- MgHf3N4 (Pm-3m): r²SCAN softest optical mode frequency at q = 0 (negative if unstable) 141.2 cm⁻¹, average linear thermal expansion coefficient at room temperature 6.039 ppm/°C, thermodynamic Grüneisen parameter γ_th at room temperature 1.715, C_p(300 K) 153.92 J/(mol K), S(298.15 K) 150.08 J/(mol K)
- fluorite-type Al2Cu (Fm-3m): PET-OMAD-S (machine-learned potential) softest optical mode frequency at q = 0 (negative if unstable) 260.1 cm⁻¹, average linear thermal expansion coefficient at room temperature 12.38 ppm/°C, thermodynamic Grüneisen parameter γ_th at room temperature 1.543, C_p(300 K) 68.58 J/(mol K), S(298.15 K) 76.80 J/(mol K); vs expt.: Al2Cu (I4/mcm): linear thermal expansion coefficient = 16.1 10⁻⁶/K, heat capacity = 73.56 J/(mol K) (290 to 373 K, mean over 17-100 C)
- Cd2HgZnTe4 (P-4m2): PET-OMAD-S (machine-learned potential) softest optical mode frequency at q = 0 (negative if unstable) 22.54 cm⁻¹, average linear thermal expansion coefficient at room temperature 5.019 ppm/°C, thermodynamic Grüneisen parameter γ_th at room temperature 0.514, C_p(300 K) 195.04 J/(mol K), S(298.15 K) 380.88 J/(mol K)
- InAl2As3 (I-4m2): r²SCAN softest optical mode frequency at q = 0 (negative if unstable) 68.37 cm⁻¹, average linear thermal expansion coefficient at room temperature 4.743 ppm/°C, thermodynamic Grüneisen parameter γ_th at room temperature 0.650, C_p(300 K) 136.02 J/(mol K), S(298.15 K) 182.34 J/(mol K)